Computed values

Compound	Symmetry	Method	Result
Pt3Cu3Se8	R-3m, No. 166	r2SCAN	average net Bader charge per Cu atom 0.45 e; average net Bader charge per Pt atom 0.20 e; average net Bader charge per Se atom -0.25 e
AlGa3Pd12	P4/mmm, No. 123	r2SCAN	average net Bader charge per Pd atom -0.32 e; average net Bader charge per Ga atom 0.69 e; average net Bader charge per Al atom 1.79 e
Al7Cu5Hf	Imm2, No. 44	r2SCAN	average net Bader charge per Hf atom 1.25 e; average net Bader charge per Cu atom -1.44 e; average net Bader charge per Al atom 0.85 e
ZrTl2Te3	P21/m, No. 11	r²SCAN+rVV10	average net Bader charge per Tl atom 0.47 e; average net Bader charge per Zr atom 1.78 e; average net Bader charge per Te atom -0.91 e
Au4Cu3Mg2	C2/m, No. 12	r2SCAN	average net Bader charge per Mg atom 1.63 e; average net Bader charge per Cu atom 0.05 e; average net Bader charge per Au atom -0.85 e
Zr3Rh2Sn3	P-62m	r2SCAN	average net Bader charge per Zr atom 1.53 e; average net Bader charge per Rh atom -1.49 e; average net Bader charge per Sn atom -0.53 e
GaZn	C2/m, No. 12	r2SCAN	average net Bader charge per Zn atom 0.05 e; average net Bader charge per Ga atom -0.05 e
ZnPd4La2Ge3	P-4m2, No. 115	r2SCAN	average net Bader charge per La atom 1.61 e; average net Bader charge per Pd atom -0.77 e; average net Bader charge per Zn atom 0.23 e; average net Bader charge per Ge atom -0.13 e
SrGeIrO6	P-31c, No. 163	r2SCAN	average net Bader charge per Sr atom 1.71 e; average net Bader charge per Ge atom 2.51 e; average net Bader charge per Ir atom 2.27 e; average net Bader charge per O atom -1.08 e
chromium gallium carbide	R3m, No. 160	r2SCAN	average net Bader charge per Cr atom 0.93 e; average net Bader charge per Ga atom -0.34 e; average net Bader charge per C atom -1.53 e
CuNiSrGe	R3m, No. 160	r2SCAN	average net Bader charge per Sr atom 1.35 e; average net Bader charge per Ni atom -0.50 e; average net Bader charge per Cu atom -0.31 e; average net Bader charge per Ge atom -0.55 e
Pt2Sc7Te2	Imm2, No. 44	r2SCAN	average net Bader charge per Sc atom 1.40 e; average net Bader charge per Pt atom -3.20 e; average net Bader charge per Te atom -1.69 e
Gd2GeMoO8	I-4, No. 82	r2SCAN	average net Bader charge per Gd atom 2.25 e; average net Bader charge per Ge atom 2.45 e; average net Bader charge per Mo atom 2.81 e; average net Bader charge per O atom -1.22 e
iron(III) oxyfluoride	I41/a, No. 88	r²SCAN+U	average net Bader charge per Fe atom 1.98 e; average net Bader charge per O atom -1.19 e; average net Bader charge per F atom -0.79 e
In3IrBa	I4mm, No. 107	r2SCAN	average net Bader charge per Ba atom 1.27 e; average net Bader charge per Ir atom -1.35 e; average net Bader charge per In atom 0.03 e
GaInSr2	P4/mmm, No. 123	r2SCAN	average net Bader charge per Sr atom 1.28 e; average net Bader charge per In atom -1.30 e; average net Bader charge per Ga atom -1.26 e
Ti4Ru3Pt	Pmmm	r2SCAN	average net Bader charge per Ti atom 1.46 e; average net Bader charge per Ru atom -1.38 e; average net Bader charge per Pt atom -1.72 e
InRb2CsAs2	Ibam, No. 72	r²SCAN+rVV10	average net Bader charge per Cs atom 0.66 e; average net Bader charge per Rb atom 0.74 e; average net Bader charge per In atom 0.63 e; average net Bader charge per As atom -1.38 e
Fe4Ni5Rh4	I4/m	r2SCAN	average net Bader charge per Fe atom 0.58 e; average net Bader charge per Ni atom -0.12 e; average net Bader charge per Rh atom -0.44 e
B2 ZnTm	-	r2SCAN	average net Bader charge per Tm atom 1.38 e; average net Bader charge per Zn atom -1.38 e
VAsP	C2/m, No. 12	r2SCAN	average net Bader charge per V atom 1.17 e; average net Bader charge per As atom -0.67 e; average net Bader charge per P atom -0.51 e
In5TiMg4	P4/mmm, No. 123	r2SCAN	average net Bader charge per Mg atom 1.43 e; average net Bader charge per Ti atom 0.87 e; average net Bader charge per In atom -1.31 e
RuSr2Na3O6	C2/m, No. 12	r2SCAN	average net Bader charge per Na atom 0.86 e; average net Bader charge per Sr atom 1.55 e; average net Bader charge per Ru atom 2.04 e; average net Bader charge per O atom -1.29 e
BaPTe3	P21/c, No. 14	r²SCAN+rVV10	average net Bader charge per Ba atom 1.43 e; average net Bader charge per P atom -0.18 e; average net Bader charge per Te atom -0.42 e
chalcopyrite copper aluminium disulphide	-	r2SCAN	average net Bader charge per Cu atom 0.53 e; average net Bader charge per Al atom 2.34 e; average net Bader charge per S atom -1.43 e
CsRh2As2	I4/mmm	r2SCAN	average net Bader charge per Cs atom 0.74 e; average net Bader charge per Rh atom -0.19 e; average net Bader charge per As atom -0.18 e
GdCI	C2/m, No. 12	r²SCAN+rVV10	average net Bader charge per Gd atom 1.74 e; average net Bader charge per C atom -1.08 e; average net Bader charge per I atom -0.67 e
ZnAuPtPd	F-43m, No. 216	r2SCAN	average net Bader charge per Pd atom -0.07 e; average net Bader charge per Pt atom -0.42 e; average net Bader charge per Au atom -0.16 e; average net Bader charge per Zn atom 0.65 e
ScAuO2	R-3m, No. 166	r2SCAN	average net Bader charge per Au atom 0.42 e; average net Bader charge per Sc atom 2.10 e; average net Bader charge per O atom -1.26 e
Hg3Na4CsF12	Im-3, No. 204	r2SCAN	average net Bader charge per Cs atom 0.92 e; average net Bader charge per Na atom 0.90 e; average net Bader charge per Hg atom 1.38 e; average net Bader charge per F atom -0.72 e
ZrAt2Br	Cmcm, No. 63	r²SCAN+rVV10	average net Bader charge per Zr atom 1.65 e; average net Bader charge per At atom -0.50 e; average net Bader charge per Br atom -0.66 e
IrCu2Na3O6	C2/m, No. 12	r²SCAN+U	average net Bader charge per Na atom 0.87 e; average net Bader charge per Cu atom 1.17 e; average net Bader charge per Ir atom 1.97 e; average net Bader charge per O atom -1.15 e